When MnPdAs (P-62m) is calculated with DFT (PBEsol), the electron-phonon coupling strength in the minority spin channel is 0.45 and the λtr (minority spin) is 0.47.

We ran BLYP on NaCl-type YbS (remark: the same as its TO mode, since it is a metal in this method) and found that its ωLO(Γ) is 184 cm-1. Experimentally, it has a zone-centre LO phonon of 276 cm⁻¹ (77 K, IR).

When Mn₃Pd₇ (C2/m) is calculated with r2SCAN meta-GGA, the stiffness coefficient c44 is 86.5 GPa, the stiffness coefficient c55 is 38.7 GPa, the stiffness coefficient c66 is 86.0 GPa, the stiffness coefficient c15 is 20.9 GPa, the stiffness coefficient c25 is 4.9 GPa and the stiffness coefficient c35 is -22.7 GPa.

When CeCm₄O₁₀ (I4/mmm) is calculated with HSE06 hybrid DFT, the calculated single-spin-channel band gap is 3.95 eV.